First-principles data

Zn5Hg3Se4Te4 (space group Cm)
functional: DFT-PBEsol
energy of mixing from Zn2SeTe and Hg2SeTe in the P3m1 structure: 15.32 meV/atom